First-principles data

* CeMnSi in P4/nmm, #129: HSE06 volume 18 Å³ per atom
* Hf3PtSe8 in P-3m1, #164, (0001) plane strained biaxially by -3%: rev-vdW-DF2 volume 23 Å³ per atom
* Nb2Ru3Sn2 in R3m, #160: BEEF-vdW volume 18 Å³ per atom
* Ca2Zn3STe4 in R3m, #160: r²SCAN volume 32 Å³ per atom